orthorhombic PrBr3 (Cmcm); TASK (remark: another spin order may be lower); magnetic moment per formula unit: 2.0 μB
hexagonal TiCoGe (P-6m2); HSEsol (remark: another spin order may be lower); magnetic moment per formula unit: 0.86 μB